Within LAK, CoCu2 (P-3m1) is found to have a cell volume V of 35.94 Å³ and a number of atoms in the cell of 3.